DFT results

Q: What does r2SCAN+rVV10 with HSE06 band edges give for interstitial Se in K4GeSe4 [P-43n]?
A: The (2+/+) thermodynamic transition level above the valence band edge is 0.44 eV, the (2+/+) thermodynamic transition level below the conduction band edge is 2.79 eV, the (+/0) thermodynamic transition level above the valence band edge is 0.70 eV, the donor ionization energy (+/0) is 2.54 eV, the (0/2-) thermodynamic transition level above the valence band edge is 2.96 eV and the (0/2-) thermodynamic transition level below the conduction band edge is 0.28 eV.

Q: What does HSE06 give for the H_i defect in γ-Ge3N4 [#227]?
A: The (+/-) thermodynamic transition level above the valence band edge is 2.79 eV and the (+/-) thermodynamic transition level below the conduction band edge is 0.65 eV.

Q: What does r2SCAN with HSE06 band edges give for the Mg_Sr defect in SrMg3SiN4 [#88]?
A: The acceptor ionization energy (0/-) is 3.59 eV and the (0/-) thermodynamic transition level below the conduction band edge is 0.17 eV.

Q: What does DD-RSH-CAM give for the V_O defect in Ca2TiSnSi2O10 [#2] (site 2i at 0.27 0.39 0.6) (remark: further charges may be stable)?
A: The (2+/0) thermodynamic transition level above the valence band edge is 4.92 eV and the (2+/0) thermodynamic transition level below the conduction band edge is 2.17 eV.

Task: estimate the HSE06 result for Zr on La's site in LaCuOSe [P4/nmm].
Answer: (+/0) thermodynamic transition level above the valence band edge 1.81 eV and donor ionization energy (+/0) 0.90 eV

Task: estimate the HSE06 result for the Li_Sr defect in Sr2ZnWO6 (strontium zinc tungsten oxide) [#14] (remark: The perfect crystal gains by a distortion that a defect or a carrier set off in another calculation, so it is probably unstable at 0 K, and these numbers are for the undistorted form).
Answer: (+/-) thermodynamic transition level above the valence band edge 0.98 eV and (+/-) thermodynamic transition level below the conduction band edge 3.60 eV

Task: estimate the HSE06 result for Zr on Te's site in CaZr2TeO8 [Cmmm] (remark: further charges may be stable).
Answer: (-/2-) thermodynamic transition level above the valence band edge 0.94 eV and (-/2-) thermodynamic transition level below the conduction band edge 3.00 eV

Q: What does HSE06 give for S on O's site in amorphous TeO2 (mean over sites) (remark: this method failed its lab check; a learned potential made the glass)?
A: The (2+/0) thermodynamic transition level above the valence band edge is 1.45 eV and the (2+/0) thermodynamic transition level below the conduction band edge is 2.47 eV.

Q: What does r2SCAN with HSE06 band edges give for the Ga_Cd defect in CdGa4As4S [#160]?
A: The (+/0) thermodynamic transition level above the valence band edge is 1.23 eV and the donor ionization energy (+/0) is 0.01 eV.

Q: What does HSE06 give for N on S's site in rock-salt BaS [Fm-3m] (remark: further charges may be stable)?
A: The (2+/0) thermodynamic transition level above the valence band edge is 1.20 eV, the (2+/0) thermodynamic transition level below the conduction band edge is 1.92 eV, the acceptor ionization energy (0/-) is 2.16 eV and the (0/-) thermodynamic transition level below the conduction band edge is 0.95 eV.

Q: What does PBE0 give for the (V_Al–Zn_Al) defect complex in α-Al2O3 [#167] (remark: Zn_Al–v_Al can rearrange into a lower defect)?
A: The (-/2-) thermodynamic transition level above the valence band edge is 2.20 eV and the (2-/3-) thermodynamic transition level above the valence band edge is 2.36 eV.

Q: What does PBE0 give for Al on Ga's site next to N on O's site in InGaZnO4 [P2/m] (an ordered alloy) (remark: Al_Ga–N_O(+5) may not be converged; Al_Ga–N_O(+4) has rearranged away from the named sites; Al_Ga–N_O(+4) may not be converged)?
A: The (5+/4+) thermodynamic transition level above the valence band edge is 0.50 eV.

Task: estimate the r2SCAN+rVV10 with HSE06 band edges result for the V_Dy defect in NaDySe2 (sodium dysprosium selenide) [#166] (remark: further charges may be stable; 4f levels left out).
Answer: (3+/2+) thermodynamic transition level above the valence band edge 0.15 eV, (3+/2+) thermodynamic transition level below the conduction band edge 2.46 eV, (2+/+) thermodynamic transition level above the valence band edge 0.20 eV, (2+/+) thermodynamic transition level below the conduction band edge 2.42 eV, (+/2-) thermodynamic transition level above the valence band edge 0.78 eV and (+/2-) thermodynamic transition level below the conduction band edge 1.83 eV

Q: What does HSE06 give for a vanadium atom occupying a Mg lattice site in MgZnSeS [#156]?
A: The (+/0) thermodynamic transition level above the valence band edge is 1.77 eV and the donor ionization energy (+/0) is 1.09 eV.

Q: What does r2SCAN with HSE06 band edges give for the F_O defect in Hf3SiO8 [#121] (site 8i at 0.19 0.19 0.16) (remark: further charges may be stable)?
A: The (+/0) thermodynamic transition level above the valence band edge is 5.43 eV and the donor ionization energy (+/0) is 0.88 eV.

Q: What does HSE06 give for the H_i defect in ordered CdTe0.5Se0.5 [#122] (remark: further charges may be stable)?
A: The (+/-) thermodynamic transition level above the valence band edge is 1.45 eV and the (+/-) thermodynamic transition level below the conduction band edge is 0.02 eV.

Task: estimate the r2SCAN with HSE06 band edges result for the Ni_Mg defect in Bi2MgO4 (bismuth magnesium oxide) [#12].
Answer: (2+/+) thermodynamic transition level above the valence band edge 0.93 eV, (2+/+) thermodynamic transition level below the conduction band edge 2.30 eV, (+/0) thermodynamic transition level above the valence band edge 1.22 eV and donor ionization energy (+/0) 2.01 eV

Task: estimate the HSE06 result for the Al_Ti defect in Ruddlesden-Popper Sr2TiO4 [#139] (remark: further charges may be stable).
Answer: (+/0) thermodynamic transition level above the valence band edge 0.24 eV, donor ionization energy (+/0) 3.28 eV, acceptor ionization energy (0/-) 0.57 eV and (0/-) thermodynamic transition level below the conduction band edge 2.95 eV

Q: What does HSE06 give for N on Te's site in AgCuInGaTe4 [I-4]?
A: The acceptor ionization energy (0/-) is 0.03 eV and the (0/-) thermodynamic transition level below the conduction band edge is 1.08 eV.

Q: What does r2SCAN with HSE06 band edges give for the V_Pd defect in La2ZnPdO6 (lanthanum zinc palladium oxide) [#14] (remark: further charges may be stable)?
A: The (2+/0) thermodynamic transition level above the valence band edge is 0.96 eV, the (2+/0) thermodynamic transition level below the conduction band edge is 1.97 eV, the (0/4-) thermodynamic transition level above the valence band edge is 1.41 eV and the (0/4-) thermodynamic transition level below the conduction band edge is 1.53 eV.

Task: estimate the r2SCAN+rVV10 with HSE06 band edges result for the Te_In defect in chalcopyrite AgInTe2.
Answer: (+/0) thermodynamic transition level above the valence band edge 0.35 eV, donor ionization energy (+/0) 0.64 eV, acceptor ionization energy (0/-) 0.64 eV and (0/-) thermodynamic transition level below the conduction band edge 0.35 eV

Task: estimate the HSE06 result for Rh on Si's site in amorphous Si3N4 (mean over sites) (remark: this method failed its lab check in oxides; a learned potential made the glass).
Answer: (+/0) thermodynamic transition level above the valence band edge 0.66 eV, donor ionization energy (+/0) 3.55 eV, acceptor ionization energy (0/-) 1.51 eV, (0/-) thermodynamic transition level below the conduction band edge 2.70 eV, (-/2-) thermodynamic transition level above the valence band edge 2.27 eV and (-/2-) thermodynamic transition level below the conduction band edge 1.94 eV

Task: estimate the r2SCAN result for the N_O defect in monoclinic HfO2 (remark: the host may rearrange around N_O(+6); N_O(+6) may not be converged; N_O(+5) may not be converged).
Answer: (6+/5+) thermodynamic transition level above the valence band edge -0.72 eV

Task: estimate the HSE06 result for La on Ca's site in Ca2SnO4 [Pbam].
Answer: (+/0) thermodynamic transition level above the valence band edge 4.50 eV and donor ionization energy (+/0) 0.04 eV